[r2SCAN+rVV10] amorphous B46N46H8 (2.595 g/cm3) (remark: a learned potential made the glass; this method failed its lab check; its conductivities tend to be low): vibrational thermal conductivity at 600 K in the Allen–Feldman model = 2.62 W m-1 K-1
[r2SCAN+rVV10] amorphous B58Si23N19 at 2.611 g/cm³ (remark: a learned potential made the glass; this method failed its lab check; its conductivities tend to be low): vibrational thermal conductivity at 100 K in the Allen–Feldman model = 0.440 W m-1 K-1, vibrational thermal conductivity at 150 K in the Allen–Feldman model = 0.700 W m-1 K-1, vibrational thermal conductivity at 200 K in the Allen–Feldman model = 0.896 W m-1 K-1, vibrational thermal conductivity at 250 K in the Allen–Feldman model = 1.04 W m-1 K-1, vibrational thermal conductivity at 400 K in the Allen–Feldman model = 1.27 W m-1 K-1, vibrational thermal conductivity at 500 K in the Allen–Feldman model = 1.35 W m-1 K-1
[r2SCAN+rVV10] amorphous 43.1Al2O3·46.2SiO2·10.8La2O3 (remark: a learned potential made the glass; this method failed its lab check; its conductivities tend to be low): vibrational thermal conductivity at 100 K in the Allen–Feldman model = 0.423 W m-1 K-1, vibrational thermal conductivity at 150 K in the Allen–Feldman model = 0.628 W m-1 K-1, vibrational thermal conductivity at 200 K in the Allen–Feldman model = 0.781 W m-1 K-1, vibrational thermal conductivity at 250 K in the Allen–Feldman model = 0.892 W m-1 K-1, vibrational thermal conductivity at 400 K in the Allen–Feldman model = 1.08 W m-1 K-1, vibrational thermal conductivity at 500 K in the Allen–Feldman model = 1.14 W m-1 K-1
[r2SCAN+rVV10] amorphous 59.6ZnO·24.2In2O3·16.1SnO2 (remark: a learned potential made the glass; this method failed its lab check; its conductivities tend to be low): vibrational thermal conductivity at 100 K in the Allen–Feldman model = 0.465 W m-1 K-1, vibrational thermal conductivity at 150 K in the Allen–Feldman model = 0.603 W m-1 K-1, vibrational thermal conductivity at 200 K in the Allen–Feldman model = 0.698 W m-1 K-1, vibrational thermal conductivity at 250 K in the Allen–Feldman model = 0.762 W m-1 K-1, vibrational thermal conductivity at 400 K in the Allen–Feldman model = 0.858 W m-1 K-1, vibrational thermal conductivity at 500 K in the Allen–Feldman model = 0.886 W m-1 K-1
[r2SCAN+rVV10] amorphous Ge18Se48Te34 (remark: a learned potential made the glass; this method failed its lab check; its conductivities tend to be low): vibrational thermal conductivity at 100 K in the Allen–Feldman model = 0.115 W m-1 K-1, vibrational thermal conductivity at 150 K in the Allen–Feldman model = 0.119 W m-1 K-1, vibrational thermal conductivity at 200 K in the Allen–Feldman model = 0.121 W m-1 K-1, vibrational thermal conductivity at 250 K in the Allen–Feldman model = 0.122 W m-1 K-1, vibrational thermal conductivity at 400 K in the Allen–Feldman model = 0.124 W m-1 K-1, vibrational thermal conductivity at 500 K in the Allen–Feldman model = 0.124 W m-1 K-1
[r2SCAN+rVV10] amorphous 45.1ZrO2·22La2O3·32.9HfO2 (remark: a learned potential made the glass; this method failed its lab check; its conductivities tend to be low): vibrational thermal conductivity at 100 K in the Allen–Feldman model = 0.430 W m-1 K-1, vibrational thermal conductivity at 150 K in the Allen–Feldman model = 0.586 W m-1 K-1, vibrational thermal conductivity at 200 K in the Allen–Feldman model = 0.696 W m-1 K-1, vibrational thermal conductivity at 250 K in the Allen–Feldman model = 0.772 W m-1 K-1, vibrational thermal conductivity at 400 K in the Allen–Feldman model = 0.887 W m-1 K-1, vibrational thermal conductivity at 500 K in the Allen–Feldman model = 0.921 W m-1 K-1
[r2SCAN+rVV10] amorphous 68.3SnO2·19.8Ga2O3·12ZnO (remark: a learned potential made the glass; this method failed its lab check; its conductivities tend to be low): vibrational thermal conductivity at 100 K in the Allen–Feldman model = 0.451 W m-1 K-1, vibrational thermal conductivity at 150 K in the Allen–Feldman model = 0.608 W m-1 K-1, vibrational thermal conductivity at 200 K in the Allen–Feldman model = 0.718 W m-1 K-1, vibrational thermal conductivity at 250 K in the Allen–Feldman model = 0.795 W m-1 K-1, vibrational thermal conductivity at 400 K in the Allen–Feldman model = 0.918 W m-1 K-1, vibrational thermal conductivity at 500 K in the Allen–Feldman model = 0.955 W m-1 K-1
[r2SCAN+rVV10] amorphous Hf51Sc49 oxide (remark: a learned potential made the glass; this method failed its lab check; its conductivities tend to be low): vibrational thermal conductivity at 600 K in the Allen–Feldman model = 1.09 W m-1 K-1
[r2SCAN+rVV10] amorphous Si95H5 at 2.404 g/cm³ (remark: a learned potential made the glass; this method failed its lab check; its conductivities tend to be low): vibrational thermal conductivity at 600 K in the Allen–Feldman model = 0.831 W m-1 K-1
[r2SCAN+rVV10] amorphous 42.1Ta2O5·16.7La2O3·28.6SiO2·12.7TiO2 (remark: a learned potential made the glass; this method failed its lab check; its conductivities tend to be low): vibrational thermal conductivity at 600 K in the Allen–Feldman model = 0.750 W m-1 K-1
[r2SCAN+rVV10] amorphous Ag9Ge24Te67 (remark: a learned potential made the glass; this method failed its lab check; its conductivities tend to be low): vibrational thermal conductivity at 600 K in the Allen–Feldman model = 0.150 W m-1 K-1
[r2SCAN+rVV10] amorphous 83SnO2·17Ga2O3 (remark: a learned potential made the glass; this method failed its lab check; its conductivities tend to be low): vibrational thermal conductivity at 100 K in the Allen–Feldman model = 0.440 W m-1 K-1, vibrational thermal conductivity at 150 K in the Allen–Feldman model = 0.590 W m-1 K-1, vibrational thermal conductivity at 200 K in the Allen–Feldman model = 0.694 W m-1 K-1, vibrational thermal conductivity at 250 K in the Allen–Feldman model = 0.768 W m-1 K-1, vibrational thermal conductivity at 400 K in the Allen–Feldman model = 0.884 W m-1 K-1, vibrational thermal conductivity at 500 K in the Allen–Feldman model = 0.919 W m-1 K-1